{"compound": "hexagonal Ga3 Ge2 Pd1 Y3", "space_group": "P-62m", "method": "r2SCAN meta-GGA", "L* (CIELAB colour)": 77, "CIELAB a*": 2, "CIELAB b*": -3, "CIELAB chroma C*": 4}
{"compound": "SrCa4Pd5", "space_group": "P4/mmm", "method": "r2SCAN meta-GGA", "L* (CIELAB colour)": 85, "CIELAB a*": 1, "CIELAB b*": 17, "CIELAB chroma C*": 17}
{"compound": "HgBiSb", "space_group": "P21/m", "method": "r2SCAN+rVV10", "L* (CIELAB colour)": 80, "CIELAB a*": -3, "CIELAB b*": -2, "CIELAB chroma C*": 4}
{"compound": "orthorhombic Pd1 Pt14 Sb1", "space_group": "Cmmm", "method": "r2SCAN meta-GGA", "L* (CIELAB colour)": 88, "CIELAB a*": 1, "CIELAB b*": 6, "CIELAB chroma C*": 6}
{"compound": "monoclinic Ag1 Ga8 Pd2", "space_group": "C2/m", "method": "r2SCAN meta-GGA", "L* (CIELAB colour)": 88, "CIELAB a*": 0.00, "CIELAB b*": 0.00, "CIELAB chroma C*": 1}
{"compound": "orthorhombic In1 Nb14 Sn1", "space_group": "Cmmm", "method": "r2SCAN meta-GGA", "L* (CIELAB colour)": 81, "CIELAB a*": 3, "CIELAB b*": 5, "CIELAB chroma C*": 6}
{"compound": "trigonal In3 Pd1 Rh2", "space_group": "P-3m1", "method": "r2SCAN meta-GGA", "L* (CIELAB colour)": 72, "CIELAB a*": 4, "CIELAB b*": 8, "CIELAB chroma C*": 9}
{"compound": "CaAu3Si2", "space_group": "C2/m", "method": "r2SCAN meta-GGA", "L* (CIELAB colour)": 78, "CIELAB a*": 1, "CIELAB b*": 5, "CIELAB chroma C*": 5}
{"compound": "hexagonal C2 Sn1 Zr3", "space_group": "P6_3/mmc", "method": "r2SCAN meta-GGA", "L* (CIELAB colour)": 76, "CIELAB a*": 0.00, "CIELAB b*": 4, "CIELAB chroma C*": 4}
{"compound": "LaIr2Al10", "space_group": "Cmcm", "method": "r2SCAN meta-GGA", "L* (CIELAB colour)": 82, "CIELAB a*": -2, "CIELAB b*": 2, "CIELAB chroma C*": 2}
{"compound": "SrScHfPt2", "space_group": "I-4m2", "method": "r2SCAN meta-GGA", "L* (CIELAB colour)": 73, "CIELAB a*": -6, "CIELAB b*": 8, "CIELAB chroma C*": 10}
{"compound": "tetragonal Ir5 P2 Y2", "space_group": "P4/mmm", "method": "r2SCAN meta-GGA", "L* (CIELAB colour)": 79, "CIELAB a*": 1, "CIELAB b*": 1, "CIELAB chroma C*": 1}
{"compound": "rhombohedral Al2 Ca2 Zn15", "space_group": "R-3m", "method": "r2SCAN meta-GGA", "L* (CIELAB colour)": 88, "CIELAB a*": -2, "CIELAB b*": -2, "CIELAB chroma C*": 3}
{"compound": "monoclinic Ag3 Ba1 Sn2", "space_group": "C2/m", "method": "r2SCAN meta-GGA", "L* (CIELAB colour)": 75, "CIELAB a*": 1, "CIELAB b*": 1, "CIELAB chroma C*": 1}
{"compound": "orthorhombic As1 Ni1 Ta1", "space_group": "Pnma", "method": "r2SCAN meta-GGA", "L* (CIELAB colour)": 75, "CIELAB a*": 2, "CIELAB b*": 2, "CIELAB chroma C*": 3}
{"compound": "orthorhombic Hf3 Ir1 Ni2", "space_group": "Cmmm", "method": "r2SCAN meta-GGA", "L* (CIELAB colour)": 73, "CIELAB a*": -1, "CIELAB b*": 7, "CIELAB chroma C*": 7}
{"compound": "cubic Ga12 Lu4 Ni1", "space_group": "Im-3m", "method": "r2SCAN meta-GGA", "L* (CIELAB colour)": 85, "CIELAB a*": -2, "CIELAB b*": 0.00, "CIELAB chroma C*": 2}
{"compound": "monoclinic N1 Se5 Ti4", "space_group": "C2/m", "method": "r2SCAN meta-GGA", "L* (CIELAB colour)": 71, "CIELAB a*": 3, "CIELAB b*": 14, "CIELAB chroma C*": 14}
{"compound": "Sc6Ni5Sn", "space_group": "Cmmm", "method": "r2SCAN meta-GGA", "L* (CIELAB colour)": 68, "CIELAB a*": 0.00, "CIELAB b*": -6, "CIELAB chroma C*": 6}
{"compound": "hexagonal Mn3 Sc2 Si1", "space_group": "P6_3/mmc", "method": "r2SCAN meta-GGA", "L* (CIELAB colour)": 76, "CIELAB a*": 2, "CIELAB b*": 2, "CIELAB chroma C*": 3}
{"compound": "tetragonal Mn2 Nb1 Ti1", "space_group": "P4/mmm", "method": "r2SCAN meta-GGA", "L* (CIELAB colour)": 80, "CIELAB a*": -2, "CIELAB b*": -1, "CIELAB chroma C*": 2}
{"compound": "orthorhombic Ca1 In1 Mg1", "space_group": "Pnma", "method": "r2SCAN meta-GGA", "L* (CIELAB colour)": 83, "CIELAB a*": 2, "CIELAB b*": 3, "CIELAB chroma C*": 4}
{"compound": "SrPtGeSi2", "space_group": "I4mm", "method": "r2SCAN meta-GGA", "L* (CIELAB colour)": 74, "CIELAB a*": 3, "CIELAB b*": 0.00, "CIELAB chroma C*": 3}
{"compound": "Fe3Co4", "space_group": "R-3m", "method": "r2SCAN meta-GGA", "L* (CIELAB colour)": 76, "CIELAB a*": -1, "CIELAB b*": 0.00, "CIELAB chroma C*": 1}
{"compound": "tetragonal Hf1 N1 Ti2 Zn1", "space_group": "P4/mmm", "method": "r2SCAN meta-GGA", "L* (CIELAB colour)": 77, "CIELAB a*": 1, "CIELAB b*": -3, "CIELAB chroma C*": 3}
{"compound": "tetragonal Cu3 In1 Se4", "space_group": "I-42m", "method": "r2SCAN meta-GGA", "L* (CIELAB colour)": 40, "CIELAB a*": -15, "CIELAB b*": -16, "CIELAB chroma C*": 22}
{"compound": "monoclinic As4 Pd7 Y3", "space_group": "C2/m", "method": "r2SCAN meta-GGA", "L* (CIELAB colour)": 72, "CIELAB a*": -1, "CIELAB b*": -1, "CIELAB chroma C*": 1}
{"compound": "Ta2RhAu", "space_group": "P4/mmm", "method": "r2SCAN meta-GGA", "L* (CIELAB colour)": 82, "CIELAB a*": -2, "CIELAB b*": 7, "CIELAB chroma C*": 7}
{"compound": "orthorhombic Ir1 Pt1 Rh1 V1", "space_group": "Pmmm", "method": "r2SCAN meta-GGA", "L* (CIELAB colour)": 87, "CIELAB a*": 0.00, "CIELAB b*": -1, "CIELAB chroma C*": 1}
{"compound": "orthorhombic Ni2 Si2 Y3", "space_group": "Immm", "method": "r2SCAN meta-GGA", "L* (CIELAB colour)": 76, "CIELAB a*": 0.00, "CIELAB b*": 13, "CIELAB chroma C*": 13}
{"compound": "orthorhombic As1 La2 Pt3", "space_group": "Fmmm", "method": "r2SCAN meta-GGA", "L* (CIELAB colour)": 75, "CIELAB a*": 4, "CIELAB b*": 1, "CIELAB chroma C*": 4}
{"compound": "orthorhombic Al1 Fe1 Mn2", "space_group": "Pmmm", "method": "r2SCAN meta-GGA", "L* (CIELAB colour)": 80, "CIELAB a*": 1, "CIELAB b*": 3, "CIELAB chroma C*": 3}